Formula  Symmetry  Theory  Remark  Result
MgZn3SeTe3  R3m, No. 160  SG4  -  volume of the conventional unit cell (hexagonal axes, 24 atoms) 660.4 Å³
Ga3AlP3Sb  Cm  MACE-MPA-0+D3(BJ) (machine-learned potential)  -  volume of the conventional unit cell 352.3 Å³; number of atoms in the cell 16; volume per atom 22.02 Å³
Ga4AlP5  R3m, No. 160  PBE  -  unit-cell volume (hexagonal axes, 30 atoms) 626.0 Å³
BaMnIrAs2  I-4m2  r2SCAN  not the ground state  unit cell volume 217.3 Å³; number of atoms in the cell 10
YAgCuCd  F-43m  r2SCAN  -  cell volume (16 atoms) 312.7 Å³
WPtNi2  I-4m2  HSE06  -  volume of the unit cell 101.8 Å³; number of formula units Z 2
TaPd2Se4  Pmc21, No. 26  r²SCAN+rVV10  -  cell volume V 599.2 Å³; number of atoms in the cell 28
wurtzite cadmium selenide  -  r2SCAN  -  cell volume (4 atoms) 115.7 Å³
K2NaLiZn2O4  Cm, No. 8  MACE-MPA-0 (machine-learned potential)  -  unit-cell volume 301.3 Å³; number of atoms in the cell 20
Cs2U3Se8  C2/m  r²SCAN+rVV10  -  volume of the conventional unit cell 986.4 Å³; number of formula units Z 2
C10H10Br4  P21/c, No. 14  r²SCAN+rVV10  -  unit cell volume (Z = 2) 588.0 Å³; volume per atom 12.25 Å³
Hf4Pd3Au  Pm  PBEsol  -  volume of the conventional unit cell (8 atoms) 147.4 Å³